When CsPu2F6 (C2/m) is calculated with DFT (r2SCAN), the conventional cell volume is 427.9 Å³ and the number of atoms in the cell is 18. We ran r2SCAN+rVV10 on InFeRh4Al2 (P4/mmm) (remark: not the ground state) and found that its conventional cell volume is 112.0 Å³ and its number of atoms in the cell is 8. When CoNi3Cu2 (Pmn21) is calculated with EAM (force field), the conventional cell volume is 136.0 Å³, the number of atoms in the cell is 12 and the volume per atom is 11.33 Å³. When Li2CuO2 (C2/m) is calculated with DFT (r2SCAN), the conventional cell volume is 91.70 Å³, the number of formula units Z is 2 and the volume per atom is 9.170 Å³. When SrLa4N5 (Immm) is calculated with DFT (r2SCAN), the conventional cell volume is 371.4 Å³ and the number of formula units Z is 2. We ran DFT-PBEsol on Fe3CoPtNi5 (Pm) and found that its conventional cell volume (10 atoms) is 112.2 Å³. We ran DFT-PBEsol on RbLiMgSe2 (I-4m2) and found that its conventional cell volume is 254.5 Å³ and its number of atoms in the cell is 10. When CsFeF4 (I-42m) is calculated with DFT (r2SCAN), the conventional cell volume is 285.6 Å³ and the number of atoms in the cell is 12. When CdZnTe2 (P3m1) is calculated with CHGNet 0.3.0+D3(BJ) (machine-learned potential), the conventional cell volume is 124.6 Å³, the number of formula units Z is 1 and the volume per atom is 31.15 Å³. When HfNbTi2C4 (Pmm2) is calculated with DFT (r2SCAN), the conventional cell volume (Z = 1) is 88.17 Å³. When Ta3NbW2C3 (P3m1) is calculated with DFT-PBEsol, the conventional cell volume (Z = 1) is 118.7 Å³. We ran hybrid DFT (HSE06) on Ba2CoGe (Cm) (remark: doubtful) and found that its conventional cell volume is 319.8 Å³ and its number of atoms in the cell is 8. When BaPd5 (P6/mmm) is calculated with DFT (r2SCAN), the conventional cell volume (Z = 1) is 116.3 Å³. When AuAlSnSe4 (I-4) is calculated with DFT-PBEsol, the conventional cell volume is 361.7 Å³ and the number of formula units Z is 2. We ran PBE+U on Sc2Mn2O7 (Fd-3m) and found that its conventional cell volume is 913.4 Å³, its number of formula units Z is 8 and its volume per atom is 10.38 Å³. We ran r2SCAN+rVV10 on Cs2O2 (Immm) and found that its conventional cell volume (8 atoms) is 203.4 Å³. We ran DFT (r2SCAN) on Nb4AlGeC2 (P-6m2) and found that its conventional cell volume is 115.7 Å³ and its number of formula units Z is 1. When delafossite PtCoO2 is calculated with DFT-PBEsol, the conventional cell volume (hexagonal axes, 12 atoms) is 121.1 Å³. We ran DFT (r2SCAN) on Eu3In2P4 (Pnnm) and found that its conventional cell volume is 452.7 Å³ and its number of formula units Z is 2. We ran MACE-MPA-0 (machine-learned potential) on Pb2SnS2Se (P3m1) and found that its conventional cell volume is 165.0 Å³, its number of atoms in the cell is 6 and its volume per atom is 27.49 Å³. We ran PET-OMat-S (machine-learned potential) on Ru2CuAl (Fm-3m) and found that its conventional cell volume is 212.6 Å³ and its number of formula units Z is 4. We ran DFT (r2SCAN) on Ta2NbSi2 (P4/mbm) and found that its conventional cell volume (10 atoms) is 157.2 Å³. We ran PBE0-1/3 on Cd2OS (Pnma) and found that its conventional cell volume is 303.5 Å³ and its number of formula units Z is 4. We ran PET-MAD-S 1.6+D3(BJ) (machine-learned potential) on GaSiGe2C3N (Pm) and found that its conventional cell volume (Z = 1) is 90.24 Å³. When La2PtSb2 (I-42d) is calculated with r2SCAN+rVV10, the conventional cell volume (20 atoms) is 595.6 Å³. When 4H-Ge is calculated with DFT (r2SCAN), the conventional cell volume is 182.9 Å³ and the number of atoms in the cell is 8. We ran DFT (LDA) on 1T-ZrSe2 and found that its conventional cell volume (3 atoms) is 70.09 Å³. We ran r2SCANh on LaTaON2 (Fmmm) and found that its conventional cell volume (40 atoms) is 522.4 Å³. We ran PET-MAD-S 1.6 (machine-learned potential) on Ti4RhPd (P4/mmm) and found that its conventional cell volume (Z = 1) is 93.63 Å³. When CuZn2GaTe4 (I-42m) is calculated with DFT (r2SCAN), the conventional cell volume (Z = 2) is 447.0 Å³. We ran optB88-vdW on Au4CdHgBr8 (Amm2) (remark: doubtful: it relaxed to a cell whose proportions differ from the given one's by over 8%) and found that its conventional cell volume is 832.9 Å³, its number of formula units Z is 2 and its volume per atom is 29.75 Å³. We ran DFT (r2SCAN) on PuHfF6 (Fm-3m) and found that its conventional cell volume (Z = 4) is 709.1 Å³.